{"formula": "α-Al2O3", "sg": "R-3c", "case": "Si on Al's site next to Zr on Al's site", "xc": "PBE0", "remark": "some electrons of Si_Al–Zr_Al(-4) may be the host's own; some electrons of Si_Al(-3) may be the host's own", "complex binding energy (Si_Al′′′ + Zr_Al′ -> (Si_Al–Zr_Al)′′′′, > 0 is attractive) [eV]": 1.92}
{"formula": "beta-trisilicon tetranitride", "case": "V_Si–O_i pair", "xc": "PBE0", "remark": "v_Si–O_i(0) can rearrange into a lower defect; v_Si–O_i can rearrange into a lower defect; v_Si can rearrange into a lower defect", "complex binding energy (V_Si^{×} + O_i^{×} -> (V_Si–O_i)^{×}, > 0 is attractive) [eV]": 2.57}